- Ca1 O1 Se2 V1 in C2/m, monoclinic: r²SCAN rms displacement at 298 K (Ca, a) 0.104 Å, rms displacement at 298 K (Ca, b) 0.085 Å, rms displacement at 298 K (Ca, c) 0.096 Å, rms displacement at 298 K (V, a) 0.079 Å, rms displacement at 298 K (V, b) 0.098 Å, rms displacement at 298 K (V, c) 0.099 Å
- Ag2 Mn1 P2 S6 in C2/c, monoclinic: r2SCAN+rVV10 rms displacement at 298 K (Ag, a) 0.125 Å, rms displacement at 298 K (Ag, b) 0.126 Å, rms displacement at 298 K (Ag, c) 0.319 Å, rms displacement at 298 K (Mn, a) 0.115 Å, rms displacement at 298 K (Mn, b) 0.109 Å, rms displacement at 298 K (Mn, c) 0.132 Å
- Ag2MgSnTe4 in I-4: r2SCAN+rVV10 rms displacement at 298 K (Ag, c) 0.190 Å, rms displacement at 298 K (Ag, perpendicular to c) 0.194 Å, rms displacement at 298 K (Mg, c) 0.151 Å, rms displacement at 298 K (Mg, perpendicular to c) 0.159 Å, rms displacement at 298 K (Sn, c) 0.127 Å, rms displacement at 298 K (Sn, perpendicular to c) 0.130 Å
- Ba3Sn2MoO9 in C2/m: r2SCAN+U rms displacement at 298 K (Ba, a) 0.074 Å, rms displacement at 298 K (Ba, b) 0.074 Å, rms displacement at 298 K (Ba, c) 0.074 Å, rms displacement at 298 K (Sn, a) 0.050 Å, rms displacement at 298 K (Sn, b) 0.050 Å, rms displacement at 298 K (Sn, c) 0.050 Å
- As1 O6 Pd1 Sr1 in P312, trigonal: r²SCAN rms displacement at 298 K (Sr, c) 0.076 Å, rms displacement at 298 K (Sr, perpendicular to c) 0.095 Å, rms displacement at 298 K (Pd, c) 0.073 Å, rms displacement at 298 K (Pd, perpendicular to c) 0.062 Å, rms displacement at 298 K (As, c) 0.078 Å, rms displacement at 298 K (As, perpendicular to c) 0.067 Å
- GeSb2Te4 in R3m: r2SCAN+rVV10 rms displacement at 298 K (Ge, c) 0.123 Å, rms displacement at 298 K (Ge, perpendicular to c) 0.122 Å, rms displacement at 298 K (Sb, c) 0.143 Å, rms displacement at 298 K (Sb, perpendicular to c) 0.114 Å, rms displacement at 298 K (Te, c) 0.112 Å, rms displacement at 298 K (Te, perpendicular to c) 0.110 Å
- Ba1 La2 S4 in Pnma, orthorhombic: r2SCAN+rVV10 rms displacement at 298 K (S, a) 0.102 Å, rms displacement at 298 K (S, b) 0.094 Å, rms displacement at 298 K (S, c) 0.099 Å
- Ir1 O6 Pt1 Sr1 in P312, trigonal: r²SCAN rms displacement at 298 K (Sr, c) 0.079 Å, rms displacement at 298 K (Sr, perpendicular to c) 0.093 Å, rms displacement at 298 K (Pt, c) 0.083 Å, rms displacement at 298 K (Pt, perpendicular to c) 0.061 Å, rms displacement at 298 K (Ir, c) 0.085 Å, rms displacement at 298 K (Ir, perpendicular to c) 0.061 Å
- Ga1 In1 Ir1 O6 in P-31c, trigonal: r²SCAN rms displacement at 298 K (In, c) 0.063 Å, rms displacement at 298 K (In, perpendicular to c) 0.065 Å, rms displacement at 298 K (Ga, c) 0.081 Å, rms displacement at 298 K (Ga, perpendicular to c) 0.060 Å, rms displacement at 298 K (Ir, c) 0.060 Å, rms displacement at 298 K (Ir, perpendicular to c) 0.050 Å
- O8 Si2 V3 in Pc, monoclinic: r2SCAN+U rms displacement at 298 K (O, a) 0.070 Å, rms displacement at 298 K (O, b) 0.068 Å, rms displacement at 298 K (O, c) 0.069 Å
- Cd4 S2 Se1 Te1 in I-42m, tetragonal: r2SCAN+rVV10 rms displacement at 298 K (S, c) 0.128 Å, rms displacement at 298 K (S, perpendicular to c) 0.123 Å
- S3 Tl2 Zr1 in P2_1/m, monoclinic: r2SCAN+rVV10 rms displacement at 298 K (S, a) 0.109 Å, rms displacement at 298 K (S, b) 0.099 Å, rms displacement at 298 K (S, c) 0.117 Å
- Al1 In1 Sb2 in I-42d, tetragonal: r2SCAN+rVV10 rms displacement at 298 K (In, c) 0.120 Å, rms displacement at 298 K (In, perpendicular to c) 0.118 Å, rms displacement at 298 K (Al, c) 0.109 Å, rms displacement at 298 K (Al, perpendicular to c) 0.112 Å, rms displacement at 298 K (Sb, c) 0.106 Å, rms displacement at 298 K (Sb, perpendicular to c) 0.107 Å